First-principles data

Crystal, Space group, Method, Result
orthorhombic Zr₂ZnN, "Cmcm, No. 63", PET-MAD-S 1.6 (machine-learned potential), volume 15.6 Å³/atom
rhombohedral Cs₂LiAu₃F₁₂, "R3̄, No. 148", r²SCAN, hole mass (in the ab plane) 3.6 m_e; hole mass (along c) 10 m_e
Ce6B2C3Br3, P2/m, r²SCAN, nearest neighbours (B–C) 1.52 Å; nearest neighbours (Ce–C) 2.39 Å; nearest neighbours (Ce–Br) 3.19 Å
tetragonal Hf₃Ir₅B₂, "P4/mbm, No. 127", r²SCAN, "electrons per atom (filled shells, Hf 5d) 2.9; band centre from the Fermi level (filled shells, Hf 5d) -3.82 eV; electrons per atom (filled shells, Ir 5d) 7.9; band centre from the Fermi level (filled shells, Ir 5d) -3.99 eV; electrons per atom (filled shells, B 2p) 2.6; band centre from the Fermi level (filled shells, B 2p) -5.50 eV"
triclinic C₁₁H₁₇Br₂InN₄OS, "P1̄, No. 2", r2SCAN+rVV10, electron density of states mass 5.9 m_e; effective density of conduction states at 300 K 3.6e+20 per cm³; distance to the next conduction band 0.02 eV; hole mass 3.4 m_e; hole density of states mass 3.4 m_e; effective density of valence states at 300 K 1.6e+20 per cm³
monoclinic Y₄PdSe₂S, "P2/m, No. 10", r²SCAN, "electrons per atom (filled shells, S 3p) 4.7; band centre from the Fermi level (filled shells, S 3p) -5.19 eV"
CuZrSnS4, Imma, r²SCAN, elastic constant (C11) 119 GPa; elastic constant (C12) 38.9 GPa; elastic constant (C13) 45.7 GPa; elastic constant (C22) 116 GPa; elastic constant (C23) 65.9 GPa; elastic constant (C33) 120 GPa
tetragonal ordered Ir₂ZnSn₀.₅Ge₀.₅, "P4/mmm, No. 123", r²SCAN, states at the Fermi level 0.31 per eV per atom